Simulation summary

1. Al3O3N (R-3m): DD-RSH-CAM calculated excess of the least direct gap over the band gap by DD-RSH-CAM 0.00 eV